MoGe3 [Pm-3n] was studied in PBE, where its cell volume (8 atoms) equals 130.5 Å³ and its volume per atom equals 16.31 Å³.
Within r2SCAN, CaMg3Mn2N4 [P3m1] is found to have a cell volume (10 atoms) of 120.6 Å³ and a volume per atom of 12.06 Å³.
Within r²SCAN+D3(BJ), BiSeBr [P21/m] is found to have a cell volume (Z = 2) of 194.4 Å³.
Within PBEsol, AlMoN2 [Pmma] is found to have a cell volume (Z = 2) of 74.58 Å³ and a volume per atom of 9.323 Å³.
Within PBEsol, ordered Hf0.5Zr0.5Se2 [Pc] is found to have a cell volume of 269.9 Å³ and a number of atoms in the cell of 12.
Within r2SCAN, MgCdO2 [Pmmn] is found to have a cell volume of 90.45 Å³ and a number of formula units Z of 2.
Hf8V [I4/mmm] was studied in MACE-MPA-0 (machine-learned potential), where its cell volume (Z = 2) equals 388.2 Å³.
V2WSi6 [C222] was studied in PBEsol, where its cell volume (18 atoms) equals 229.8 Å³.
C7H5NO5 [P-1] was studied in r²SCAN+rVV10, where its cell volume (Z = 2) equals 338.8 Å³.
Na3NdBi [P4/nmm] was studied in r2SCAN, where its cell volume equals 767.2 Å³ and its number of formula units Z equals 4.
Within r2SCAN, LaSc5Al3 [P63/mcm] is found to have a cell volume of 408.1 Å³ and a number of atoms in the cell of 18.
Within PBEsol, V2WGe2 [P4/mbm] is found to have a cell volume (Z = 2) of 140.7 Å³ and a volume per atom of 14.07 Å³.
Cu3MnCr4O12 [Im-3] was studied in r2SCAN, where its cell volume equals 372.0 Å³ and its number of atoms in the cell equals 40.
CoP2 [P21/c] was studied in r2SCAN, where its cell volume (Z = 4) equals 155.2 Å³.
Within PET-OMAD-S (machine-learned potential), rock salt HfN [Fm-3m] is found to have a cell volume of 90.95 Å³ and a number of atoms in the cell of 8.
Within r²SCAN+rVV10, HfCl3 [Pmmn] is found to have a cell volume (16 atoms) of 411.7 Å³ and a volume per atom of 25.73 Å³.
cubic perovskite CsCdCl3 was studied in PET-OMAD-S (machine-learned potential), where its cell volume (5 atoms) equals 141.1 Å³.
Within PET-OMat-S (machine-learned potential), MnCo2In [Fm-3m] is found to have a cell volume (16 atoms) of 212.7 Å³.
GeCr2SiTe6 [R3] was studied in MACE-MPA-0+D3(BJ) (machine-learned potential), where its cell volume (hexagonal axes) equals 804.3 Å³ and its number of atoms in the cell equals 30.
Cs2NaInF6 double perovskite was studied in LDA, where its cell volume (Z = 4) equals 652.5 Å³ and its volume per atom equals 16.31 Å³.
Within r²SCAN+D3(BJ), BeMgCd2Te2Se2 [Cmm2] is found to have a cell volume of 440.1 Å³ and a number of formula units Z of 2.
NaTh2As3 [Immm] was studied in r²SCAN+rVV10, where its cell volume equals 331.1 Å³ and its number of formula units Z equals 2.
UO2Cl2 [I4122] was studied in r²SCAN+U, where its cell volume (40 atoms) equals 1990 Å³.
Within LDA, GdCd4O(BO3)3 [Cm] is found to have a cell volume of 413.3 Å³ and a number of atoms in the cell of 36.
Within PBE, SrBaIrO4 [I4mm] is found to have a cell volume (Z = 2) of 209.8 Å³.
ordered Ga0.5Al0.5P [P-4m2] was studied in LDA, where its cell volume (8 atoms) equals 159.3 Å³.
Fe3Al3Ge2 [P-1] was studied in r2SCAN, where its cell volume equals 217.3 Å³ and its number of atoms in the cell equals 16.
Zr3GeSi [Cmmm] was studied in r2SCAN, where its cell volume equals 382.2 Å³ and its number of atoms in the cell equals 20.
AuSiNS [P4/nnc] was studied in r²SCAN+rVV10, where its cell volume equals 1085 Å³ and its number of atoms in the cell equals 64.
Within r²SCAN+rVV10, Ho2GaTe [Cmcm] is found to have a cell volume (Z = 4) of 407.2 Å³.
Within PET-OMAD-S (machine-learned potential), Ca2CdPSb [Cmc21] is found to have a cell volume (20 atoms) of 516.8 Å³.
Within r2SCAN, Ta2RuB2 [P4/mnc] is found to have a cell volume (Z = 4) of 235.2 Å³ and a volume per atom of 11.76 Å³.